Calculated properties

α-cristobalite GeO2 (space group P41212), (100) surface, 7.5 Å film / r²SCAN+rVV10 / surface ionization energy 7.67 eV
NiO (space group Fm-3m), (100) surface / r²SCAN / surface ionization energy 4.78 eV; vs measured: NiO (Fm-3m): surface ionisation energy 5.4 eV
Cu2MgSnTe4 (space group I-4), (110) surface, ending in half a plane of Te over Te and CuSn, from the bulk band edges / r²SCAN+rVV10 / surface ionization energy 5.03 eV
(001)-oriented Y₂Co(SO₄)₂(TeO₃)₂ surface (space group P-1, triclinic), top layer a half-occupied layer of Co, then O, from the bulk band edges / r²SCAN+U / surface ionization energy 6.04 eV
(001)-oriented Ruddlesden–Popper Sr₃Ti₂O₇ surface (space group I4/mmm, tetragonal) / r²SCAN+rVV10 / surface ionization energy 4.10 eV
(100)-oriented cesium tetrabromogallate surface (space group Pnma, orthorhombic), 18.2 Å film / HSE12 / surface ionization energy 7.49 eV
(100)-oriented C₂₄H₃₂CuN₄O₆ surface (space group P-1, triclinic), top layer H (out of CH₃), then H (out of CH₂), CH (out of CH₂), H, CO, CH₂ (out of CH₃) and H, from the bulk band edges / HSE06 / surface ionization energy 6.08 eV
CsHg5Cl11 (space group C2/m), (010) surface, ending in 2 Cl over 2 Hg, from the bulk band edges / r²SCAN+rVV10 / surface ionization energy 7.56 eV
(110)-oriented Hf₂Pd₂InBi surface (space group I-42d, tetragonal), top layer Hf₂Pd₂InBi, then Hf₂Pd₂InBi, from the bulk band edges / r²SCAN / surface ionization energy 4.36 eV
HfSnO4, (001) film, about 10 Å thick (on the ordered crystal's own axes), with S for the outermost O / GAM / ionization energy 6.72 eV
(10-14)-oriented RbCd₄P₃ surface (space group R-3m, rhombohedral) / r²SCAN / surface ionization energy 3.72 eV
Ni₃Mo₂O₈(SeO₃) (space group P-1, triclinic), (100) surface plane, top layer O, then Ni, O, O and MoO, from the bulk band edges / r²SCAN+U / surface ionization energy 6.68 eV
CaMgS₂, slab model of the (001) surface, about 8 Å thick (on the ordered crystal's own axes), with Mn for the outermost Mg / r²SCAN / ionization energy 4.57 eV
(100)-oriented Ca₂AsH surface (space group P4/nmm, tetragonal), 8.7 Å film / HSE03 / surface ionization energy 3.20 eV
(0001)-oriented ZnMnO₃ surface (space group R-3, rhombohedral), top layer Zn, then 3 O, from the bulk band edges / HSE06 / surface ionization energy 7.24 eV
Mg4P6N12S (space group I-43m), (110) surface, ending in half a plane of P over 2 N, from the bulk band edges / r²SCAN / surface ionization energy 7.09 eV
sinoite (disilicon dinitride oxide), (110) surface plane / r²SCAN+rVV10 / surface ionization energy 6.93 eV
RbNaTlBi, (11-20) film, about 11 Å thick (on the ordered crystal's own axes), with In for the outermost Na / HSE06 / ionization energy 3.63 eV
MoTlOI₄ (space group C2, monoclinic), nanosheet, 1 layer / TASK (remark: not the ground state) / surface ionization energy 5.98 eV
(110)-oriented ZnBeSe₂ surface (space group Pna2₁, orthorhombic), top layer ZnSe, then ZnSe, from the bulk band edges / HSE06 / surface ionization energy 6.22 eV
(100)-oriented calcium pyrovanadate surface (space group P-1, triclinic), top layer O, then O and O, from the bulk band edges / r²SCAN / surface ionization energy 7.40 eV
(010)-oriented BaBiO₂Cl surface (space group Cmcm, orthorhombic), top layer Cl, then Ba, from the bulk band edges / HSE06 / surface ionization energy 6.52 eV
HfS2 (space group Fd-3m), (001) surface, 12.8 Å film / r²SCAN+D3(BJ) / surface ionization energy 6.07 eV
(20-1)-oriented palladium(II) diphosphate surface (space group C2/c, monoclinic), top layer O, then O, a half-occupied layer of Pd, P and O, from the bulk band edges / HSE06 / surface ionization energy 8.16 eV
(100)-oriented Cu₂InAlSeS₃ surface (space group P1, triclinic), top layer S, then In, from the bulk band edges / r²SCAN / surface ionization energy 5.44 eV
C7H14Ag2N4S2 (space group P-1), (001) surface, ending in N over AgC, from the bulk band edges / r²SCAN+rVV10 / surface ionization energy 6.42 eV
(01-12)-oriented Mg₃ZnO₄ surface (space group R-3m, rhombohedral), top layer a half-occupied layer of O, then a half-occupied layer of Mg, a half-occupied layer of O and MgZn, from the bulk band edges / r²SCAN / surface ionization energy 7.24 eV
(010)-oriented Pb₃SSe₂ surface (space group P2₁/m, monoclinic), 4.3 Å film / HSE06 / surface ionization energy 5.20 eV
(011)-oriented Ge(TeO₃)₂ surface (space group P2₁/c, monoclinic) / r²SCAN / surface ionization energy 6.74 eV
(001)-oriented UTiNb₂O₁₀ surface (space group Fddd, orthorhombic) / r²SCAN / surface ionization energy 8.99 eV
(130)-oriented Ba₂BiAlS₅ surface (space group Cmc2₁, orthorhombic), top layer S, then 2 S and S, from the bulk band edges / r²SCAN+rVV10 / surface ionization energy 5.85 eV
(100)-oriented Sc₂SiTe₄ surface (space group C2/m, monoclinic) / r²SCAN+rVV10 / surface ionization energy 4.95 eV